ordered Cd0.6Zn0.4S (R3m) | PET-OMat-S (machine-learned potential) | volume 23.7 Å^3/atom
Hf3V8Cr (P3m1) | r2SCAN+DMFT at 600 K with a fixed double counting | magnetic-ion PDOS normalized to the total DOS at the poorer DMFT gap edge (0 when the gap is absent or determined by a wide band) 0.00 %
B2 RhAl (Pm-3m), -1.5% biaxial strain in the (001) plane | DFT (LDA) | electronic DOS in a window of about ±0.2 eV centered on the Fermi energy 0.317 states/eV per atom | Fermi-surface average of v_F 5.259 10⁵ m/s
potassium silver uranium chloride (K2AgUCl8) (P2/m) | r2SCAN+U shifted to the HSE06 gap | calculated optical absorption onset relative to E_g 0.08 eV | direct absorption onset at α = 10 μm⁻¹ 4.03 eV | ideal solar cell efficiency for a 0.5 μm thick absorber with direct absorption only 15.8 %
magnesium silver antimonide (MgAg2Sb) (I4/mmm) | DFT (r2SCAN) | silver 4d density of states at the Fermi energy per eV per silver atom 0.033 | antimony 5s density of states at the Fermi energy per eV per antimony atom 0.044 | antimony 5p density of states at the Fermi energy per eV per antimony atom 0.34
Be2Si2As3P (C2), P vacancy defect, defect formation energy minimized over growth conditions | r2SCAN with HSE06 band edges | midgap formation energy 2.49 eV
farringtonite Mg3(PO4)2 (P21/c), at 300 K | DFT (r2SCAN) | single-grain lattice thermal conductivity κ_l (a axis, 100 nm grain) 7.2 W m⁻¹ K⁻¹ | b-axis lattice thermal conductivity of a single 100 nm grain 4.1 W m⁻¹ K⁻¹ | c-axis lattice thermal conductivity of a single 100 nm grain 6.2 W m⁻¹ K⁻¹
C2H8AgAsF6N2 (Pnma) | r2SCAN+rVV10 | m_e* (DOS) 2.6 m0 | N_c at 300 K 1e+20 cm⁻³ | energy separation to the next conduction band 0.07 eV | effective hole mass 5.1 m0 | valence band DOS mass 6.0 m0 | hole effective density of states (Nv) at 300 K 3.7e+20 cm⁻³
Mg-Lu-Ga compound Mg3Lu4Ga (P4/mmm) | WC (remark: doubtful: it includes the strain energy of another functional's geometry) | enthalpy of formation -0.16 eV atom⁻¹
Al2GeO4F2 (Pnma), S substituting for F | hybrid DFT (HSE06) (remark: further charges may be stable) | ε(3+/+) − E_v 1.60 eV | E_c − ε(3+/+) 4.87 eV | ε(+/0) − E_v 2.47 eV | E_c − ε(+/0) 3.99 eV | ε(0/−) − E_v 3.84 eV | E_c − ε(0/−) 2.63 eV
Zn3Ga7 (C2/m) | DFT (r2SCAN) | ε_2^inter(3 eV) 5.0 | ε_2^inter(5 eV) 1.0
titanium cobalt germanide (Ti4Co7Ge6) (Im-3m) | DFT (r2SCAN) | fractional change in magnetic moment per fractional change in volume 3.90 | inverse volume compressibility 173 GPa